formula, symmetry, theory, maximum local moment m_max [μB], saturation magnetic polarisation J_s [T], modulus of the electron spin polarization P(E_F) [%], energy by which FM order is favored over the best competing order [meV per magnetic atom]
orthorhombic sodium niobium oxide NaNb2O4, #25, DFT-r2SCAN, 0.14, 0.07, 62, 0.0